First-principles data

At the r2SCAN+rVV10 with HSE06 band edges level, a bilayer with ZrSSe on top of MoSSe shows a conduction band offset ΔEc (positive if lower in the bottom layer) of -1.25 eV. According to r2SCAN+rVV10 with HSE06 band edges, a bilayer with YOI on top of arsenene has a conduction band offset ΔEc (positive if lower in the bottom layer) of 1.12 eV.